Calculated properties

We ran r2SCAN with spin–orbit coupling on Li6Hf2O7 in C2/c and found that its valence-band spin splitting Δv is 0.00 meV, its k-linear spin-splitting coefficient of the valence band is 0.00 eV Å, its conduction band spin-splitting energy is 0.00 meV and its linear spin-splitting coefficient of the conduction band is 0.00 eV Å.
We ran r2SCAN+rVV10 on Bi1 N1 Pt1 Sr2 in P4/mmm and found that its imaginary part of the interband dielectric function at 0.5 eV is 3.8, its imaginary part of the interband dielectric function at 0.75 eV is 5.2, its imaginary part of the interband dielectric function at 1 eV is 4.5, its imaginary part of the interband dielectric function at 1.25 eV is 5.3, its imaginary part of the interband dielectric function at 1.5 eV is 4.1 and its imaginary part of the interband dielectric function at 2 eV is 4.9.
When K1 Li1 Se3 Th1 in Cmcm (at 300 kelvin) is calculated with r2SCAN+rVV10, the lattice contribution to the thermal conductivity is 1.6 W/(m K), the isotopically pure κph is 1.6 W/(m K), the phonon thermal conductivity for a grain size of 100 nm is 1.2 W/(m K), the thermal diffusivity of the lattice is 1.1 mm²/s, the constant-volume heat capacity is 1.39 MJ/(m³ K) and the heat-capacity-weighted anharmonic linewidth (% of frequency) is 3.3.
When In1 Sb1 Se4 in P2/m (at 300 kelvin) is calculated with r2SCAN+rVV10, the lattice contribution to the thermal conductivity parallel to a is 0.99 W/(m K), the LTC along the b-axis is 6.5 W/(m K) and the κL,c is 5.7 W/(m K).